Computed values

DFT-r2SCAN run on HfMnRuPt in No. 216 finished: minimum Hf–Pt interatomic distance = 2.75 Å, minimum Hf–Ru interatomic distance = 2.75 Å, minimum Mn–Ru interatomic distance = 2.75 Å
DFT-r2SCAN run on Rb3RuH7 in Fmm2 finished: V/N = 15.4 Å³/atom
DFT-r2SCAN run on La₃AlSn in No. 12 finished: density of states at the Fermi level with spin-orbit coupling = 0.56 per eV per atom
DFT-r2SCAN run on Mg₂Pt₂Al in No. 71 finished: V/N = 17.2 Å³/atom